According to HSE06, chalcopyrite MgGeAs2 (temperature: 100) has a HSE06 BTE lattice thermal conductivity κL in the best-conducting direction at 100 K of 69.54 W/(m K), an average lattice thermal conductivity without isotope scattering at 100 K from the Boltzmann transport equation using HSE06 of 69.66 W/(m K), a 4ph share of the total scattering rate of heat-carrying phonons at 100 K (HSE06 phonon BTE) of 2.2 %, a MFP below which phonons contribute 50% of κ_lat at 100 K (HSE06, BTE) of 942.0 nm, a lattice thermal conductivity along the a axis at 100 K from the Boltzmann transport equation with HSE06 of 60.98 W/(m K) and a κ_lat along the b axis at 100 K from the phonon Boltzmann equation in HSE06 of 60.98 W/(m K).